DFT results

LDA run on AlBC in P-6m2, #187 finished: volume of the conventional unit cell (Z = 1) = 27.99 Å³
r2SCAN+rVV10 run on Ba2Cl6Ru in Fm-3m, #225 finished: volume of the conventional unit cell = 868.0 Å³, number of atoms in the cell = 36